DFT results

r2SCAN gives Co$_3$Ni$_4$Zr$_2$ (Fmmm, orthorhombic) a magnitude of C$_Q$(Ni) of 9.89 MHz and a highest ν$_{NQR}$(Ni) of 5.18 MHz. HSE12s gives LaP$_2$Sc (P4/mmm, tetragonal) a density of electronic states g(E) within roughly 0.2 eV on either side of the Fermi level of 0.054 states/eV per atom, a G$_{VRH}$ of 56.70 GPa, a Young's modulus (Voigt–Reuss–Hill average) of 139.1 GPa, an elastic stiffness c11 of 156.5 GPa, an elastic stiffness c12 of 67.37 GPa and an elastic stiffness c13 of 30.20 GPa. r2SCAN gives O$_{12}$Sm$_2$Te$_3$ (P-3m1, trigonal) a density ρ of 5.26 g cm⁻³ and a signed distance to the hull of all other phases (positive above) of 33 meV/atom. r2SCAN predicts that La$_2$PdRhZn (P2$_1$/m, monoclinic) has an orbital-resolved DOS at E$_F$ for La 5d (eV⁻¹ per La atom) of 0.76, an orbital-resolved DOS at E$_F$ for La 4f (eV⁻¹ per La atom) of 0.083, an orbital-resolved DOS at E$_F$ for Rh 4d (eV⁻¹ per Rh atom) of 0.30, an orbital-resolved DOS at E$_F$ for Pd 4d (eV⁻¹ per Pd atom) of 0.11 and an orbital-resolved DOS at E$_F$ for Zn 3d (eV⁻¹ per Zn atom) of 0.007. r2SCAN predicts that CdMg$_2$S$_4$Zn (I-42m, tetragonal) has a powder SHG coefficient of 4.45 pm/V, a maximum SHG coefficient d for parallel pump and harmonic polarizations of 6.07 pm/V and a Miller's delta of 0.100 pm/V. r2SCAN gives Ag$_3$AuS$_2$ (I4$_1$32, cubic) a minimum gold–sulfur bond distance d$_{min}$ of 2.35 Å and a minimum silver–sulfur bond distance d$_{min}$ of 2.64 Å. r²SCAN+SOC gives HfZrSeS5 (Pm) (remark: The undoped crystal's own electrons and holes change the coefficient by 10 μV/K or more up to 10¹⁸ per cm³ at 900 K, and the second set's often at heavier doping and lower temperature too. Those values hang on the gap, and on giving electrons and holes the same relaxation time. r2SCAN usually makes a gap too narrow. HSE06 gives these bands a gap of 1.76 eV) a Seebeck coefficient at zero doping and T = 600 K of -358 uV/K and a Seebeck coefficient at zero doping and T = 900 K of -312 uV/K. Experimentally, HgSe (sphalerite, F-43m) has a formation enthalpy of -59.413 kJ/mol, or -0.30789 eV/atom (298 K). r2SCAN predicts that rock-salt HgSe has a ΔH$_f$ of -0.10 eV atom⁻¹. r2SCAN gives Sb$_2$Zn$_3$ (P-42$_1$m, tetragonal) an electron occupation of the 3d subshell per zinc atom of 10, an E$_F$-referenced center of mass of the occupied Zn 3d partial DOS of -7.86 eV, an electron occupation of the 5s subshell per antimony atom of 1.8, an E$_F$-referenced center of mass of the occupied Sb 5s partial DOS of -9.71 eV, an electron occupation of the 5p subshell per antimony atom of 4.4 and an E$_F$-referenced center of mass of the occupied Sb 5p partial DOS of -3.03 eV. r²SCAN with HSE06 band edges predicts that a substitutional iron impurity at the germanium site ($\mathrm{Fe_{Ge}}$) in CaGe$_2$O$_5$ (P-1, triclinic) (crystallographic site 1b, atomic coordinates (0, 0, 0.5)) has a zero-phonon line for hole capture in charge state -1 of 2.32 eV, a lattice relaxation energy for hole capture by the -1 charge state of 0.90 eV, a mean energy of the phonons coupled to hole capture by a centre of charge -1 of 78 meV, a lower bound to the Huang-Rhys S factor for hole capture at a centre in charge state -1 of 11.6, a classical barrier height E$_b$ for nonradiative h⁺ capture at q = -1 of 0.56 eV and an emission peak energy for radiative hole capture in charge state -1 of 1.42 eV. r²SCAN+rVV10 with HSE06 band edges predicts that the rubidium hexachlorostannate (110)/indium phosphide (110) heterojunction has a VBO (Rb$_2$SnCl$_6$ − InP) of -2.54 eV and a CBO (Rb$_2$SnCl$_6$ − InP) of -0.151 eV. r2SCAN predicts that YPt4In4 (P63/mmc) has an intensity reflection coefficient at 450 nm of 43 %, an intensity reflection coefficient at 550 nm of 51 %, an intensity reflection coefficient at 633 nm of 60 % and an intensity reflection coefficient at 650 nm of 61 %. r2SCAN gives K$_2$O$_{12}$ScTe$_3$ (R-3m, rhombohedral) a ΔH$_f$ of -1.58 eV atom⁻¹. r2SCAN gives InPd$_5$ (C2/m, monoclinic) a Re ε$_r$ at 633 nm wavelength of -9.1 and an Im(ε) at 633 nm of 18. r²SCAN with HSE06 band edges predicts that a substitutional carbon impurity at the nitrogen site ($\mathrm{C_{N}}$) in Ba$_2$N$_3$V (Cmce, orthorhombic) (Wyckoff position 8e at (0.25, 0.28, 0.25)) (remark: further charges may be stable) has an acceptor level (0/1-) above E$_v$ of 0.91 eV and an acceptor level (0/1-) below E$_c$ of 1.49 eV. r2SCAN gives Al$_3$ClLi$_4$O$_{12}$Si$_3$ (P-43n, cubic) (600 K) a phonon thermal conductivity (κ$_{ph}$) of 4.0 W m⁻¹ K⁻¹, a lattice contribution to thermal conductivity in the isotopically pure limit of 4.0 W m⁻¹ K⁻¹, a phonon thermal conductivity κ$_{ph}$ in grains of size 100 nm of 3.0 W m⁻¹ K⁻¹, a thermal diffusivity of the lattice of 1.4 mm²/s, a volumetric specific heat at constant volume of 2.78 MJ/(m³ K) and a heat-capacity-weighted phonon–phonon linewidth in per cent of frequency of 4.2. r2SCAN gives double perovskite O$_6$ScSr$_2$Ta (P2$_1$/c, monoclinic) a Bader partial charge averaged over Sr sites of 1.63 e, a Bader partial charge averaged over Sc sites of 2.10 e, a Bader partial charge averaged over Ta sites of 2.99 e and a Bader partial charge averaged over O sites of -1.39 e. HSE06+SOC predicts that the Mg$_{0.1875}$Zn$_{0.8125}$O/Mg$_{0.0625}$Zn$_{0.9375}$O interface, pseudomorphic on GaN(10−10) (remark: this method failed a lab check: barrier for holes) has a VBO (Mg$_{0.1875}$Zn$_{0.8125}$O − Mg$_{0.0625}$Zn$_{0.9375}$O) of -0.0922 eV. As measured, NiS (nickel arsenide structure, P63/mmc) has an ordered moment of 1.7 μB (for Ni, low-temperature antiferromagnetic phase). revPBE gives millerite (NiS) a m$_{spin}$(Ni) of 0.00 Bohr magnetons. r²SCAN+rVV10 with HSE06 band edges gives the lithium iodide (111)/calcium titanium silicate (100) heterojunction a VBO (LiI − CaTiSiO$_5$) of 2.58 eV and a CBO (LiI − CaTiSiO$_5$) of 2.81 eV. r2SCAN gives LaMg2Ag2In2 (R-3m) a magnitude of C$_Q$(Mg) of 1.29 MHz, a highest ν$_{NQR}$(Mg) of 0.388 MHz, a silver electric field gradient (V$_{zz}$) of 3.14 ×10²¹ V/m², an asymmetry parameter η of the Ag EFG tensor of 0.00, an indium electric field gradient (V$_{zz}$) of 0.27 ×10²¹ V/m² and an asymmetry parameter η of the In EFG tensor of 0.00. r2SCAN gives Ge$_3$N$_2$O$_3$ (Pbam, orthorhombic) a modulus of rigidity of 95 GPa and a tensile modulus of 244 GPa. r²SCAN+rVV10 predicts that Cl$_8$Cu$_2$HfNa (P-1, triclinic) has an electron effective mass m$_e$* at 3° from c of 7.0 m_0 and an electron effective mass at 10° from the normal to the ac plane of 32 m_0. r2SCAN gives Pt (R-3m, rhombohedral) ((0001) plane strained biaxially by +2%, remaining dimensions unchanged) a density of electronic states g(E) within roughly 0.2 eV on either side of the Fermi level of 1.893 states/eV per atom, a mean Fermi speed of 3.366 10⁵ m/s, an energy difference ΔE with respect to the unstrained lattice of 23.09 meV/atom and a mean biaxial stress (tension positive) of 10.88 GPa. r2SCAN gives SrVN2 (P21/c) a modulus of rigidity of 37.2 GPa, a tensile modulus of 98.9 GPa, a Poisson coefficient of 0.33, a density ρ of 4.63 g cm⁻³, a K of 92.3 GPa and an A^U of 1.6. PBEsol predicts that RbBiS2 (R-3m) has an elastic stiffness c33 of 69.34 GPa, an elastic stiffness c44 of 26.87 GPa, a ν$_{VRH}$ of 0.262, a speed of sound (longitudinal, polycrystalline) of 3.716 km s⁻¹, a transverse acoustic velocity v$_T$ in polycrystalline form of 2.111 km s⁻¹ and a θ$_D$ from elastic constants of 230.1 K. r2SCAN gives AgMnO$_6$Pu (P-31c, trigonal) an ab-plane hole mass of 2.0 m_0 and a c-axis hole effective mass of 0.96 m_0. LDA gives 1T-Se$_2$Sn (+2.25% axial strain in the [1-100] direction) (remark: doubtful: it relaxed to a cell whose proportions differ from the given one's by over 8%) an energy difference ΔE with respect to the unstrained lattice of 3.289 meV/atom and a uniaxial stress (+ tensile, − compressive) of 1.686 GPa. r²SCAN with HSE06 band edges gives F on S's site in Li3BS3 (Pnma) (site 4c at 0.3 0.25 0.16) a zero-phonon line for hole capture in charge state 0 of 2.71 eV, a lattice relaxation energy for hole capture by the 0 charge state of 1.92 eV, a mean energy of the phonons coupled to hole capture by a centre of charge 0 of 61 meV and a classical barrier height E$_b$ for nonradiative h⁺ capture at q = 0 of 0.08 eV. r²SCAN+U shifted to the HSE06 gap gives BaCoCuLaO$_5$ (P4mm, tetragonal) a calculated absorption onset energy minus bandgap of 0.33 eV, a direct absorption edge (α = 10 μm⁻¹) of 2.88 eV, a linear absorption coefficient (direct transitions, 589 nm) of 0.00 per μm and an ideal solar conversion efficiency of a 0.5 micron thick PV cell without phonon-assisted absorption of 6.8 %. LDA predicts that CCl$_4$ (I-42m, tetragonal) has a softest optical mode frequency at q = 0 (negative if unstable) of 54.15 cm-1. r²SCAN+rVV10 gives the copper diselenide (101)/CdZnTe$_2$(100) [zincblende (110)] interface, lattice match 4 (remark: this method failed a lab check: work of separation) a work of separation of 0.387 J/m2.